DFT results

| Formula | Space group | Method | Result |
|---|---|---|---|
| LiLaAu2Zn2 | C2/m | DFT-PBEsol | unit cell volume (Z = 2) 230.8 Å³ |
| Re2S3Te | Imm2 | DFT (LDA) | unit cell volume (24 atoms) 440.1 Å³ |
| Ni2Ga2Ge | C2/m | DFT-HSE06 | unit cell volume (Z = 2) 136.8 Å³ |
| Co2HfSi | Cmcm | DFT-r2SCAN | unit cell volume (16 atoms) 215.5 Å³ |
| Y2Ge2Te5 | P-3m1 | rVV10 | unit cell volume 289.7 Å³; number of atoms in the cell 9 |
| LaAg2Al | Fm-3m | DFT-PBEsol | unit cell volume 341.4 Å³; number of formula units Z 4; volume per atom 21.34 Å³ |
| SbNbO4 | Cmmm | DFT-PBEsol | unit cell volume (Z = 2) 159.8 Å³; volume per atom 13.31 Å³ |
| LaPt2GaGe | I4mm | DFT-PBEsol | unit cell volume 191.4 Å³; number of atoms in the cell 10 |
| In2Al2AsSb3 | Imm2 | DFT-PBE | unit cell volume 410.3 Å³; number of formula units Z 2 |
| Rb2AuCl | Cmcm | DFT-r2SCAN | unit cell volume (Z = 4) 586.0 Å³ |
| BeCN2 | I4122 | DFT-r2SCAN | unit cell volume (Z = 8) 454.4 Å³; volume per atom 14.20 Å³ |
| ScIn3O6 | P-3m1 | SevenNet-0+D3(BJ) (machine-learned potential) | unit cell volume 134.3 Å³; number of atoms in the cell 10 |
| CaZnMg2O4 | Pmm2 | r2SCAN+D3(BJ)-ATM | unit cell volume (8 atoms) 83.63 Å³ |
| Li6AsF3 | Cmcm | DFT-r2SCAN | unit cell volume (40 atoms) 428.8 Å³ |
| NbW6 | Fmmm | DFT-PBE | unit cell volume (Z = 4) 458.7 Å³; volume per atom 16.38 Å³ |
| Ca4TeS3 | P21/m | r2SCAN+rVV10 | unit cell volume 399.2 Å³; number of formula units Z 2; volume per atom 24.95 Å³ |